Computed values

Within r2SCAN+rVV10, AgRbCsBr4 [Cmcm] is found to have a volume per atom of 35.1 Å³ per atom.